Simulation summary

WC run on Pd8Mn (space group I4/mmm) finished: magnetic moment per formula unit = 4.91 μB